Q: What does hybrid DFT (HSE06) give for N on O's site in spinel ZnGa2O4 [Fd-3m] (remark: further charges may be stable)?
A: The charge-state transition level (+2/+3) referenced to the VBM is 0.80 eV, the charge-state transition level (+2/+3) under the CBM is 3.60 eV, the charge-state transition level (0/+2) referenced to the VBM is 1.27 eV, the charge-state transition level (0/+2) under the CBM is 3.13 eV, the charge-state transition level (−1/0) referenced to the VBM is 1.94 eV and the charge-state transition level (−1/0) under the CBM is 2.46 eV.

Task: estimate the DFT (r2SCAN) result for Ag6OF4 [Cc].
Answer: energy above the ground-state hull 58 meV/atom, E_coh 2.98 eV/atom and density 7.29 g/cm³

Q: What does DFT (r2SCAN) give for AgCoS₂ [R3̄m]?
A: The theoretical band gap is 0.63 eV.

Task: estimate the r²SCAN+rVV10 result for C₁₄H₁₄N₄O₄ [P1̄].
Answer: C24 -7.3 GPa, C25 -13.3 GPa, C26 15.3 GPa, C34 -4.9 GPa, C35 -7.9 GPa and C36 9.0 GPa